DFT results

r2SCAN predicts that Ba2MgZrS5 [Cmc21] has a NLO coefficient d_powder of 2.49 pm/V, a largest nonlinear optical coefficient d with fundamental and second harmonic polarised in the same direction of 4.50 pm/V and a Miller's delta of 0.025 pm/V.

r2SCAN gives BaAgIrF6 [P312] a NLO coefficient d_powder of 0.18 pm/V, a largest nonlinear optical coefficient d with fundamental and second harmonic polarised in the same direction of 0.27 pm/V and a Miller's delta of 0.055 pm/V.

r2SCAN gives Ag2S [P4/nmm] a NLO coefficient d_powder of 0.00 pm/V and a largest nonlinear optical coefficient d with fundamental and second harmonic polarised in the same direction of 0.00 pm/V.

r2SCAN predicts that Mg2HgSe3 [Cc] has a NLO coefficient d_powder of 19.8 pm/V, a largest nonlinear optical coefficient d with fundamental and second harmonic polarised in the same direction of 30.1 pm/V and a Miller's delta of 0.203 pm/V.

r2SCAN predicts that Er3CuSnS7 [P63] has a NLO coefficient d_powder of 4.73 pm/V, a largest nonlinear optical coefficient d with fundamental and second harmonic polarised in the same direction of 5.69 pm/V and a Miller's delta of 0.020 pm/V.

r2SCAN gives Mg2SiSe4 [I-42m] a NLO coefficient d_powder of 6.85 pm/V, a largest nonlinear optical coefficient d with fundamental and second harmonic polarised in the same direction of 9.35 pm/V and a Miller's delta of 0.144 pm/V.